Computed values

When Ir15Zr2U3 (P4/mmm, No. 123) is calculated with r2SCAN, the cell volume V (20 atoms) is 319.0 Å³. When InZr2N (R-3m, No. 166) is calculated with r2SCAN, the cell volume V (hexagonal axes) is 209.9 Å³ and the number of formula units Z is 3. We ran LDA on SnCs2Cl3I (I4mm, No. 107) and found that its cell volume V is 520.9 Å³, its number of formula units Z is 2 and its volume per atom is 37.21 Å³. When SrAsBr (P4/nmm, No. 129) is calculated with r2SCAN+rVV10, the cell volume V (6 atoms) is 158.7 Å³ and the volume per atom is 26.45 Å³. When InMgCl3 (Pnma, No. 62) is calculated with r2SCAN+rVV10, the cell volume V is 484.6 Å³, the number of atoms in the cell is 20 and the volume per atom is 24.23 Å³. We ran r2SCAN+D3(BJ) on Ga3Pd2 (P-3m1, No. 164) and found that its cell volume V (5 atoms) is 79.60 Å³. We ran r2SCAN on MoWC2 (Pmm2, No. 25) and found that its cell volume V is 41.52 Å³ and its number of formula units Z is 1. We ran r2SCAN on AuPt3 (Pm-3m, No. 221) and found that its cell volume V (4 atoms) is 63.16 Å³.